Calculated properties

Y(Hf) in dihafnium silicide in I4/mcm (1/16 substitution) was studied in r2SCAN, where its density of states within about 0.4 eV of the Fermi energy equals 0.476 states/eV per atom.

SrCaPtGa in Amm2 was studied in r2SCAN, where its Re(ε) at 633 nm equals -6.0 and its ε″(633 nm) equals 11.

Ba4GaAs4 in P4_2/nmc was studied in r²SCAN+rVV10, where its DOS at the Fermi level equals 0.75 per eV per atom.

Within r2SCAN, a dilute O solute on N's site in Sc8C4N in R-3m (remark: with a chemical potential of -4.0 eV for the replaced atom) is found to have a solution energy referenced to the solute's elemental chemical potential of -6.98 eV.

Hole transport in SrLaGa3O7 in Cmm2 was studied in HSE06+SOC, where its maximum S²σ/τ at 300 K equals 6.9 ×10¹⁰ W/(m K² s) and its maximum S²σ/τ at 600 K equals 11 ×10¹⁰ W/(m K² s).

Within G0W0@r²SCAN, Sb3Te2Se2 in C2/m is found to have a hot-electron lifetime at 2 eV (G0W0) of 6.0 fs, a G0W0 electron inelastic mean free path at 2 eV of 3.4 nm, a G0W0 electron inelastic mean free path at 5 eV of 2.35 nm, an inelastic lifetime τ of 2 eV holes in the G0W0 approximation of 14.8 fs and an inelastic scattering length of holes at 2 eV in the G0W0 approximation of 7.0 nm.

Pa(110) (I4/mmm) grown on AlInN2(010) (Pmc2_1) [wurtzite (10-10)] was studied in r²SCAN+rVV10 (remark: this method failed a lab check: work of separation), where its work of separation (WoS) equals 3.43 J m-2.

Within rVV10, Mo3S2Se4 in P-3m1 is found to have a density of states within about 0.2 eV of the Fermi energy of 0.487 states/eV per atom.

Cs2PaCl6 in Fm-3m was studied in r²SCAN+rVV10, where its E_f equals -2.42 eV/atom.

Ti3CrIr2 in Cmmm was studied in r2SCAN, where its calculated Eg^SOC equals 0.00 eV.

Within r²SCAN+rVV10, Rb2YGaBr6 in P21/c is found to have an atomic volume of 35.0 Å3/atom.

Cu3AuSn2 in P-3m1 was studied in MS0, where its density of states within about 0.2 eV of the Fermi energy equals 0.335 states/eV per atom.

CaYNi8C2 in P6/mmm was studied in r2SCAN, where its nearest-neighbour Ni–C distance equals 1.94 Å, its dNN(Ni–Ni) equals 2.49 Å, its nearest-neighbour Ca–Ni distance equals 2.81 Å and its nearest-neighbour Y–Ni distance equals 2.88 Å.

TaSi2(10-10) (P6_422) grown on Ce2N2Se(01-11) (P-3m1) was studied in r²SCAN+rVV10, where its smallest cross-interface atomic separation equals 1.77 Å and its dipole potential step across the interface equals -0.09 eV.

Within r²SCAN+rVV10, As2Ga2S3Te3 in R3m (in the unit cell of Sb2Ga2S3Te3) is found to have a calculated band gap of 0.15 eV.

Within r2SCAN, CoRh2Pt in P4/mmm is found to have an elastic stiffness C11 of 363 GPa, an elastic stiffness C12 of 165 GPa, an elastic stiffness C13 of 202 GPa, an elastic stiffness C33 of 368 GPa, an elastic stiffness C44 of 175 GPa and an elastic stiffness C66 of 130 GPa.